r2SCAN+U, Reuss's bound at 300 K run on monoclinic La2Ti2O7 finished: B_Reuss at 300 K at the r2SCAN+U level = 134.3 GPa